Calculated properties

tantalum vanadium iridium oxide TaVIr<sub>2</sub>O<sub>8</sub> in Immm, orthorhombic, -0.5% biaxial strain in the (001) plane | HISS | density of states within about 0.4 eV of the Fermi level: 0.097 states/eV per atom | largest spin moment on one atom: 0.990 μB | energy relative to the unstrained cell: 1.326 meV/atom | mean in-plane stress, positive in tension: -4.103 GPa
rhenium gallium silicide ReGaSi in P4/nmm, tetragonal | SCAN (remark: doubtful: it includes the strain energy of another functional's geometry) | formation energy: -0.33 eV per atom
scandium indium telluride ScInTe<sub>3</sub> in Cmc2<sub>1</sub>, orthorhombic, at 300 K | r²SCAN+rVV10 | median speed (heat carriers along the best direction): 1.3 km/s | median lifetime (heat carriers along the best direction): 24 ps
magnesium rhodium fluoride MgRhF<sub>6</sub> in C2/m, monoclinic | r²SCAN+rVV10 | formation energy: -2.49 eV per atom
MnSiO<sub>3</sub> clinopyroxene | revPBE+D3 (remark: D3 may have made this false) | elastic constant C33: 228 GPa | elastic constant C44: 60.0 GPa | elastic constant C66: 47.0 GPa
strontium yttrium plutonium oxide Sr<sub>2</sub>YPuO<sub>6</sub> in P2<sub>1</sub>/c, monoclinic | r²SCAN | energy above hull: 0.0 meV/atom | cohesive energy: 6.17 eV/atom | density: 6.61 g/cm³ | formation energy with spin-orbit coupling: -3.409 eV/atom
manganese tin nitride Mn<sub>7</sub>SnN<sub>2</sub> in P4/mmm, tetragonal | r²SCAN | theoretical band gap: 0.00 eV
melt-quenched amorphous Se<sub>0.52</sub>Te<sub>0.21</sub>As<sub>0.18</sub>P<sub>0.09</sub> | r²SCAN+rVV10 (remark: a learned potential made the glass; this method failed its lab check; its conductivities tend to be low) | Allen-Feldman thermal conductivity (600 K): 0.138 W/(m K)
ordered In<sub>0.5</sub>Ga<sub>0.5</sub>N in R3m, rhombohedral, +1% biaxial strain in the (0001) plane | r²SCAN | energy relative to the unstrained cell: 2.571 meV/atom | mean in-plane stress, positive in tension: 3.143 GPa
ordered Cd<sub>0.5</sub>Zn<sub>0.5</sub>Te in P3m1, trigonal, holes | HSE06 + spin-orbit coupling | highest power factor over relaxation time (300 K): 4.3 ×10¹⁰ W/(m K² s) | highest power factor over relaxation time (600 K): 14 ×10¹⁰ W/(m K² s) | highest power factor over relaxation time (900 K): 24 ×10¹⁰ W/(m K² s)
manganese chromium molybdenum oxide MnCr<sub>2</sub>MoO<sub>8</sub> in Cmmm, orthorhombic | r²SCAN+U | site moments (Mn): 2.83 μB | site moments (Cr): 2.17 μB | site moments (Mo): 0.61 μB
Tl<sub>5</sub>SrTiNbSe<sub>8</sub> (20-1) in P2<sub>1</sub>, monoclinic | r²SCAN+rVV10 | surface energy: 0.30 J/m²
silver nickel fluoride Ag<sub>3</sub>NiF<sub>7</sub> in C2/m, monoclinic | HSE | sizes of the largest moments within atomic spheres (Ni): 1.71 μB | sizes of the largest moments within atomic spheres (Ag): 0.58 μB
manganese vanadium selenide Mn<sub>2</sub>VSe<sub>4</sub> in C2/m, monoclinic, at 600 K | r²SCAN | frequency below which heat is carried (50%): 52 cm-1 | frequency below which heat is carried (90%): 133 cm-1
Rh2FeSn in I4/mmm | r²SCAN0 | formation energy: -0.73 eV per atom
melt-quenched amorphous Te<sub>0.71</sub>Ge<sub>0.29</sub> | r²SCAN+rVV10 (remark: a learned potential made the glass; this method failed its lab check; its conductivities tend to be low) | Allen-Feldman thermal conductivity (600 K): 0.131 W/(m K)